Sr(OH)2 (Pnma): calculated and measured properties

### Formation energy
| source | value | notes |
|---|---|---|
| r2SCANh | -1.981 eV/atom | calculated |
| PBEsol | -1.911 eV/atom | calculated |
| MACE-MPA-0 (a learned potential that was trained on PBE), at its own relaxed structure and not DFT's | -1.802 eV/atom | calculated |
| BLYP | -1.876 eV/atom | calculated |
| rev-vdW-DF2 | -1.927 eV/atom | calculated |
| HSE06 | -1.893 eV/atom | calculated |
| r2SCAN | -1.973 eV/atom | calculated |
| vdW-DF2 | -1.99 eV/atom | calculated |
| PBE+D3 | -1.912 eV/atom | calculated |
| PBE0 | -1.902 eV/atom | calculated |
| LDA | -2.121 eV/atom | calculated |
| optB88-vdW | -1.981 eV/atom | calculated |
| rVV10 | -1.959 eV/atom | calculated |
| PBE | -1.836 eV/atom | calculated |
| lab | -959.4 kJ/mol, or -1.989 eV/atom | formation enthalpy, 298 K |
| lab | -968.89 kJ/mol, or -2.0084 eV/atom | formation enthalpy, single crystal, 298.15 K, evaluated value, derived via liquid data, dissociation pressure |

### Heat capacity at 300 K
| source | value | notes |
|---|---|---|
| r2SCAN+rVV10, quasi-harmonic to first order, at constant pressure, with the electrons' part, if any | 84.5 J/(K mol Sr(OH)2) | calculated |
| lab | 74.9 J/(mol K) | heat capacity, 298 K |
| lab | 74.89 J/(mol K) | heat capacity, 298.15 K |